First-principles data

Task: estimate the r²SCAN+rVV10 result for molybdenum tribromide (C2/m).
Answer: unit-cell volume (Z = 4) 445.8 Å³